{"formula": "V₂TiReS₈", "sg": "Pmm2", "xc": "HSE06+D3(BJ)", "remark": "another spin order may be lower", "total magnetic moment per formula unit [μB]": 1.12}
{"formula": "Cs₂CrI₄", "sg": "P2₁/m", "xc": "PBE", "total magnetic moment per formula unit [μB]": 4.00}
{"formula": "GeTa₂Te₄", "sg": "C2/c", "xc": "r2SCAN", "total magnetic moment per formula unit [μB]": 0.00}
{"formula": "CsRb₂MnO₄", "sg": "I4̄", "xc": "PBEsol+SOC", "remark": "another spin order may be lower", "total magnetic moment per formula unit [μB]": 2.00}
{"formula": "Ag₂CoAlF₇", "sg": "Imma", "xc": "r2SCAN", "total magnetic moment per formula unit [μB]": 0.00}
{"formula": "Tl4TiS4", "sg": "P-1", "xc": "r2SCAN+rVV10", "total magnetic moment per formula unit [μB]": 0.00}
{"formula": "NaGeCl₃", "sg": "P2₁3", "xc": "r2SCAN+rVV10", "total magnetic moment per formula unit [μB]": 0.00}
{"formula": "Li₃SbS₄", "sg": "Pmn2₁", "xc": "r2SCAN+rVV10", "total magnetic moment per formula unit [μB]": 0.00}
{"formula": "BaPd₃Si₅", "sg": "C2", "xc": "r2SCAN", "total magnetic moment per formula unit [μB]": 0.00}
{"formula": "Cu2Al2SeS3", "sg": "C2", "xc": "r2SCAN+rVV10", "total magnetic moment per formula unit [μB]": 0.00}
{"formula": "Zn₂CdMn₃Te₆", "sg": "P312", "xc": "LDA", "remark": "not the ground state", "total magnetic moment per formula unit [μB]": 13.08}
{"formula": "SrIr₃Ga₂", "sg": "P6/mmm", "xc": "PBEsol", "total magnetic moment per formula unit [μB]": 0.00}
{"formula": "kravtsovite (PdAg₂S)", "xc": "HSE06", "total magnetic moment per formula unit [μB]": 0.00}
{"formula": "VNi6Ga", "sg": "P4/mmm", "xc": "r2SCAN", "total magnetic moment per formula unit [μB]": 0.00}
{"formula": "In6IrO12", "sg": "R-3", "xc": "r2SCAN", "total magnetic moment per formula unit [μB]": 0.00}
{"formula": "Rb₂SrCl₄", "sg": "I4̄2d", "xc": "r2SCAN", "total magnetic moment per formula unit [μB]": 0.00}
{"formula": "BaV(BO3)2", "sg": "R-3", "xc": "r2SCAN+U", "total magnetic moment per formula unit [μB]": 1.0}
{"formula": "HfV₂MoO₆", "sg": "R3", "xc": "PBEsol", "remark": "doubtful; other calculations of this phase find no net moment", "total magnetic moment per formula unit [μB]": 2.00}
{"formula": "FeCoSn4", "sg": "I422", "xc": "LDA", "remark": "other calculations of this phase find no net moment", "total magnetic moment per formula unit [μB]": 1.10}
{"formula": "Ca5As3", "sg": "P63/mcm", "xc": "r2SCAN+rVV10", "total magnetic moment per formula unit [μB]": 1.0}
{"formula": "ScCoC₂", "sg": "P4/nmm", "xc": "r2SCAN+rVV10", "total magnetic moment per formula unit [μB]": 0.00}
{"formula": "K₂Ta₃Br₉", "sg": "C2/m", "xc": "HSEsol", "total magnetic moment per formula unit [μB]": 0.00}
{"formula": "hexagonal La₂O₃", "sg": "P3̄m1", "xc": "r2SCAN+rVV10", "total magnetic moment per formula unit [μB]": 0.00}
{"formula": "B19 TiAu", "sg": "Pmma", "xc": "PBEsol", "remark": "other calculations of this phase find no net moment", "total magnetic moment per formula unit [μB]": 0.50}
{"formula": "Ti₃Zn₅", "sg": "P4/mmm", "xc": "PBEsol", "remark": "doubtful; another spin order may be lower", "total magnetic moment per formula unit [μB]": 0.56}
{"formula": "Ge₂AsP", "sg": "P6₃mc", "xc": "HSE06", "total magnetic moment per formula unit [μB]": 0.00}
{"formula": "Sr₂Cu(OH)₆", "sg": "P2₁/c", "xc": "r2SCAN+U", "total magnetic moment per formula unit [μB]": 0.00}
{"formula": "antiperovskite Co₃ZnC", "xc": "r2SCAN", "total magnetic moment per formula unit [μB]": 0.00}
{"formula": "RbCrF₄", "sg": "C2/c", "xc": "r2SCAN+U", "total magnetic moment per formula unit [μB]": 0.00}
{"formula": "CaPdTe", "sg": "Pnma", "xc": "PBE", "total magnetic moment per formula unit [μB]": 0.00}
{"formula": "Sr₂RuFeO₆", "sg": "C2/m", "xc": "HSE12", "remark": "other calculations of this phase find no net moment", "total magnetic moment per formula unit [μB]": 8.0}
{"formula": "Sc₂S₃", "sg": "C2/m", "xc": "r2SCAN", "total magnetic moment per formula unit [μB]": 0.00}